DFT results

1. cubic Nb6HgIn intermetallic (Pm-3): r2SCAN total magnetic moment 0.00 μB/formula unit
2. orthorhombic strontium copper neptunium nitride (SrCuNpN3) (Cmcm): r2SCAN total magnetic moment 0.00 μB/formula unit